DFT results

DFT (r2SCAN) gives LiFeVSe3 in #11 a magnetic moment of 0.00 μB/formula unit.

DFT (r2SCAN) gives MnFe2Ge3 in Cmmm a magnetic moment of 0.00 μB/formula unit.

r²SCAN+rVV10 predicts that La2PI in #166 has a magnetic moment of 0.00 μB/formula unit.

r²SCAN+rVV10 predicts that Ba3B6O11F2 in #4 has a magnetic moment of 0.00 μB/formula unit.

r²SCAN+U predicts that TiGeMoO6 in #12 has a magnetic moment of 0.00 μB/formula unit.

HSE12s gives Mn2RuC6As6 in P-31m (remark: not the ground state) a magnetic moment of 0.00 μB/formula unit.

DFT (r2SCAN) gives BaB4O7 (barium tetraborate) in #31 a magnetic moment of 0.00 μB/formula unit.

DFT (r2SCAN) gives SmScO3 (samarium scandate) in #167 (remark: 4f moments left out) a magnetic moment of 0.00 μB/formula unit.

hybrid DFT (HSE06) predicts that Zn4O(SeO4)3 in #219 has a magnetic moment of 0.00 μB/formula unit.

PBEsol+SOC gives CoC4N2H4Cl2 in Cmmm (remark: other calculations of this phase find no net moment) a magnetic moment of 2.96 μB/formula unit.

DFT (PBEsol) gives CsCoCl3 (cesium cobalt trichloride) in #194 (remark: other calculations of this phase find no net moment) a magnetic moment of 3.0 μB/formula unit.

rev-vdW-DF2 gives SbAs (antimony arsenide) in #160 a magnetic moment of 0.00 μB/formula unit.

DFT (r2SCAN) predicts that La12Ni6Ru in #204 has a magnetic moment of 0.00 μB/formula unit.

DFT (r2SCAN) gives Sn3MoO6 in #14 a magnetic moment of 0.00 μB/formula unit.

r²SCAN+rVV10 gives half-Heusler TiPtSn a magnetic moment of 0.00 μB/formula unit.

r²SCAN+U gives CaV2O(PO4)2 in #62 (remark: the magnetic order is undecided) a magnetic moment of 4.00 μB/formula unit.